Simulation summary

LaScIr4 (space group F-43m) was studied in r²SCAN, where its conventional cell volume (24 atoms) equals 430.1 Å³ and its volume per atom equals 17.92 Å³.